crystal; symmetry; functional; result
ordered In0.5Al0.5P; P3m1; LDA; harmonic average of the effective mass of holes over crystal directions 0.296 m0
ZrCO4; I41/amd; vdW-DF; harmonic average of the effective mass of holes over crystal directions 2.333 m0
SrPb3Te4; Pm-3m; PBE; "harmonic average of the effective mass of holes over crystal directions 0.143 m0; modulus of rigidity (Hill average) 20.92 GPa; Young's modulus (Voigt–Reuss–Hill average) 52.84 GPa; frequency of the highest optical mode at Γ in the computed cell 132.5 cm^-1; Poisson's ratio (Hill) 0.263; longitudinal wave velocity of the polycrystalline aggregate 3.040 km s⁻¹"
HfSi5N8; Pm; GFN1-xTB (tight binding); "harmonic average of the effective mass of holes over crystal directions 2.447 m0; modulus of rigidity (Hill average) 54.59 GPa; Young's modulus (Voigt–Reuss–Hill average) 147.3 GPa; Poisson's ratio (Hill) 0.349; longitudinal wave velocity of the polycrystalline aggregate 7.450 km s⁻¹"